DFT results

yttrium tungsten oxide (Y6WO12) (space group #148) was studied in r²SCAN+rVV10, where its largest longitudinal-mode acousto-optic figure of merit equals 0.61 10⁻¹⁵ s³/kg, its Brillouin figure (n⁷p²/ρv)_max equals 54.5 10⁻⁹ m² s/kg, its pressure dependence of the mean index of refraction d⟨n⟩/dP equals 1.33 10⁻³ per GPa and its max. stress optical coefficient (SOC) equals 5.36 per TPa.
Within r²SCAN+rVV10, Zn(N3)2 (space group C2) is found to have a largest longitudinal-mode acousto-optic figure of merit of 27.79 10⁻¹⁵ s³/kg, a Brillouin figure (n⁷p²/ρv)_max of 754 10⁻⁹ m² s/kg and a pressure dependence of the mean index of refraction d⟨n⟩/dP of 27.84 10⁻³ per GPa.
Within r²SCAN+rVV10, lithium zinc gallium sulfide (LiZn3GaS5) (space group #1) is found to have a largest longitudinal-mode acousto-optic figure of merit of 1.44 10⁻¹⁵ s³/kg, a Brillouin figure (n⁷p²/ρv)_max of 94.5 10⁻⁹ m² s/kg, a pressure dependence of the mean index of refraction d⟨n⟩/dP of 2.88 10⁻³ per GPa and a max. stress optical coefficient (SOC) of 12.8 per TPa.
pyrite-type GeN2 was studied in r²SCAN+rVV10, where its largest longitudinal-mode acousto-optic figure of merit equals 5.11 10⁻¹⁵ s³/kg, its Brillouin figure (n⁷p²/ρv)_max equals 356 10⁻⁹ m² s/kg, its pressure dependence of the mean index of refraction d⟨n⟩/dP equals -6.05 10⁻³ per GPa and its max. stress optical coefficient (SOC) equals 3.23 per TPa.
Within r²SCAN+rVV10, cadmium beryllium telluride (Cd3BeTe4) (space group #215) is found to have a largest longitudinal-mode acousto-optic figure of merit of 16.92 10⁻¹⁵ s³/kg, a Brillouin figure (n⁷p²/ρv)_max of 140.8 10⁻⁹ m² s/kg, a pressure dependence of the mean index of refraction d⟨n⟩/dP of -1.86 10⁻³ per GPa and a max. stress optical coefficient (SOC) of 42.8 per TPa.